First-principles data

crystal, space group, system, theory, longest distance from F to its first shell of neighbours [Å], change in volume [%]
K2MgH3F, Immm, at 6 GPa, DFT (r2SCAN), 1.963, -13.84